C13H17BrO3 (P21) by r2SCAN+rVV10 -> electron effective mass 13.00 m_e
NbBiO4 (Pnna), Bi(4f) photoemission peak, reference: bismuth, in space group 166 by r2SCAN -> binding energy from the valence band top 157.01 eV, binding energy shift 0.01 eV, initial state part of the shift -1.27 eV, screening part of the shift 1.27 eV
Ta4Nb3Fe (P4/mmm) by r2SCAN -> elastic constant (C11) 269 GPa, elastic constant (C12) 145 GPa, elastic constant (C13) 149 GPa, elastic constant (C33) 270 GPa, elastic constant (C44) 50.5 GPa, elastic constant (C66) 48.9 GPa
Ni5GeSi (P4/mmm) by MS-PBEl -> density of states within about 0.4 eV of the Fermi level 0.480 states/eV per atom
Al2NiSi (Pnma) by r2SCAN -> field gradient Vzz (Ni) -1.72 ×10²¹ V/m², field gradient's asymmetry (Ni) 0.04, quadrupole coupling size (Ni) 6.75 MHz, highest NQR line (Ni) 3.38 MHz, field gradient Vzz (Al) -2.36 ×10²¹ V/m², field gradient's asymmetry (Al) 0.72
Np2LaLiO8 (Cmmm) by r2SCAN+U -> energy above hull 56 meV/atom, density 7.03 g/cm³
Ti2Sr2As2OF2 (I4/mmm) by r2SCAN -> percent change of axes for 1 percent of volume (a) 0.20, percent change of axes for 1 percent of volume (c) 0.60
Zr3N2 (Immm) by r2SCAN -> bulk modulus 193 GPa
ordered Zr0.5Ti0.5Rh (P4/mmm) by r2SCAN -> colour CIELAB (L*) 78, colour CIELAB (a*) 1, colour CIELAB (b*) 8, colour CIELAB (C*) 8
SnC5ONH4SCl (P-1) by r2SCAN+rVV10 -> electrons per atom (filled shells, S 3p) 4.2, band centre from the valence band top (filled shells, S 3p) -2.62 eV, electrons per atom (filled shells, Cl 3p) 5.5, band centre from the valence band top (filled shells, Cl 3p) -2.41 eV
Heusler AlFe2Ti by PBEsol -> density of states within about 0.2 eV of the Fermi level 0.886 states/eV per atom, mean Fermi velocity 2.172 10⁵ m/s, spin polarisation near the Fermi level -75.40 %, largest spin moment on one atom 0.587 μB
In2Pd11Ti7 (I4/mmm) by r2SCAN -> density 9.07 g/cm³, energy above competing phases 14 meV/atom, cohesive energy 4.73 eV/atom, states at Fermi level 0.76 per eV per atom
Ti2GaN (P63/mmc), In substituting for Ti, 6.25% In by HSE06 -> density of states within about 0.4 eV of the Fermi level 0.323 states/eV per atom
Ca5Ga6O14 (Cmc21), (110) surface by r2SCAN -> surface energy 1.1 J/m2
3R-InCuO2, [11-20] axis strained uniaxially by +0.75% by MACE-MPA-0 (machine-learned potential) -> lowest optical phonon at the zone centre (negative if imaginary) 112.2 cm⁻¹
Y2Pd12As7 (P-3) by r2SCAN -> field gradient Vzz (Y) -0.80 ×10²¹ V/m², field gradient's asymmetry (Y) 0.00
Fe2Ti3P6O24Te (P1) by r2SCAN+U -> magnetic moment 0.2 μB/atom
PdMg4Sb (C2/c) by r2SCAN -> states at the Fermi level per eV per atom of its element (Pd 4d) 0.071, states at the Fermi level per eV per atom of its element (Sb 5s) 0.026, states at the Fermi level per eV per atom of its element (Sb 5p) 0.22
a-ZrSiO4, point defect Va_O, averaged over sites by HSE06 (remark: this method failed its lab check; a learned potential made the glass) -> effective correlation energy U (charge +1) -0.45 eV
Cr2AgTe4 (Fd-3m), (100)-oriented surface, top layer half a layer of Ag, then 2 Te by r2SCAN+rVV10 -> work function 5.1 eV
B6P (R-3m) by r2SCAN0 -> Debye temperature 1429 K [lab value: Debye temperature 1160 K (boron carbide type, from elastic constants, sound velocities)]
2H-CoBaO3 (P6_3/mmc) by r2SCAN+U -> magnetisation 0.18 T
LiSb2F7 (Pnma) by r2SCAN+rVV10 (remark: without LO-TO splitting) -> highest zone-center phonon 617 cm-1
AlTi4C3 (P6_3/mmc), point defect Ni_Al, dopant: Ni, 16.7% by PBEsol -> density of states within about 0.4 eV of the Fermi level 0.356 states/eV per atom